{"formula": "tetragonal Fe4Co6AlGa", "sg": "I4/mmm, no. 139", "xc": "PBE", "unit cell volume [Å³]": 279.2, "number of formula units Z": 2}
{"formula": "MgCdHf2O6", "sg": "R3", "xc": "PET-OMAD-S (machine-learned potential)", "unit cell volume (hexagonal axes) [Å³]": 362.4, "number of formula units Z": 3}
{"formula": "hexagonal Lu2InGaSe6", "sg": "P-6m2, no. 187", "xc": "PBEsol", "unit cell volume [Å³]": 263.4, "number of atoms in the cell": 10, "volume per atom [Å³]": 26.34}
{"formula": "monoclinic TlAlSe2", "sg": "C2/c, no. 15", "xc": "r²SCAN+rVV10", "unit cell volume (64 atoms) [Å³]": 1773}
{"formula": "rhombohedral Sr4Cd3Se7", "sg": "R3, no. 146", "xc": "r²SCAN+rVV10", "unit cell volume (hexagonal axes, Z = 3) [Å³]": 1142}
{"formula": "tetragonal AgIn3As2Se2", "sg": "P-4m2, no. 115", "xc": "r2SCAN", "unit cell volume [Å³]": 226.5, "number of formula units Z": 1, "volume per atom [Å³]": 28.32}
{"formula": "bismuth-I", "xc": "revPBE", "unit cell volume (hexagonal axes) [Å³]": 229.1, "number of atoms in the cell": 6, "volume per atom [Å³]": 38.18}
{"formula": "VCrB7C", "sg": "Pm", "xc": "PBEsol", "unit cell volume [Å³]": 72.64, "number of atoms in the cell": 10}
{"formula": "orthorhombic AlBNAs", "sg": "Pmm2, no. 25", "xc": "HSE06", "unit cell volume [Å³]": 48.26, "number of atoms in the cell": 4}
{"formula": "tetragonal TiCoNiSi2", "sg": "I-4m2, no. 119", "xc": "PBEsol", "unit cell volume (10 atoms) [Å³]": 125.1, "volume per atom [Å³]": 12.51}
{"formula": "monoclinic KHg2NbMo2Te2Se4", "sg": "Cm, no. 8", "xc": "r²SCAN+rVV10", "unit cell volume [Å³]": 581.8, "number of atoms in the cell": 24, "volume per atom [Å³]": 24.24}
{"formula": "bcc indium", "xc": "PET-MAD-S 1.6 (machine-learned potential)", "unit cell volume (2 atoms) [Å³]": 52.85, "volume per atom [Å³]": 26.42}